r²SCAN+U predicts that Ba2Sr2Y2Cu6O13 (Fmm2) has a number of 5p electrons per barium atom in filled states of 5.9, a DOS-weighted average of E − E_VBM over occupied Ba 5p states of -11.34 eV, a number of 4d electrons per yttrium atom in filled states of 1.2, a DOS-weighted average of E − E_VBM over occupied Y 4d states of -3.40 eV, a number of 3d electrons per copper atom in filled states of 9.2 and a DOS-weighted average of E − E_VBM over occupied Cu 3d states of -3.77 eV.